Simulation summary

| Formula | Space group | Method | Result |
|---|---|---|---|
| CaSn2O5 | C2/c | rigid-ion Morse (force field) | volume of the conventional unit cell (32 atoms) 455.2 Å³; volume per atom 14.23 Å³ |
| palladium monoxide (PdO) | Fm-3m, cubic | r²SCAN | volume of the conventional unit cell 91.68 Å³; number of formula units Z 4; volume per atom 11.46 Å³ |